First-principles data

When orthorhombic Sc2TiGe [No. 63] is calculated with AM05, the magnetization M is 0.57 Bohr magnetons per atom.
When orthorhombic ScTi2Pd2In3 [No. 38] is calculated with r²SCAN, the magnetization M is 0.00 Bohr magnetons per atom.
We ran r2SCAN+U on tetragonal Sr3TiVO7 [No. 107] and found that its magnetization M is 0.00 Bohr magnetons per atom.
When monoclinic CaFeSi2O6 [No. 15] is calculated with DFT-LDA (remark: in its own antiferromagnetic order), the magnetization M is 0.00 Bohr magnetons per atom.
We ran r2SCAN+rVV10 on tetragonal Ag16InGa8Al7Te32 [No. 82] and found that its magnetization M is 0.00 Bohr magnetons per atom.
When cubic MnZn4 [No. 229] is calculated with MVS (remark: not the ground state), the magnetization M is 0.00 Bohr magnetons per atom.
We ran r2SCAN+U on rhombohedral Ce2SF4 [No. 166] and found that its magnetization M is 0.29 Bohr magnetons per atom.
We ran r2SCAN+rVV10 on Sm6Bi2O7 [P-4m2] (remark: 4f moments left out) and found that its magnetization M is 0.00 Bohr magnetons per atom.
When monoclinic Ba20Al5Ru7O44 [No. 6] is calculated with r²SCAN, the magnetization M is 0.03 Bohr magnetons per atom.
When hexagonal Ba4Nb3O12 [No. 186] is calculated with r²SCAN, the magnetization M is 0.05 Bohr magnetons per atom.
When orthorhombic Pr2SnSb4 [No. 71] is calculated with r²SCAN (remark: 4f moments left out), the magnetization M is 0.00 Bohr magnetons per atom.
We ran DFT-LDA on YPt2Be2 [I4/mmm] and found that its magnetization M is 0.00 Bohr magnetons per atom.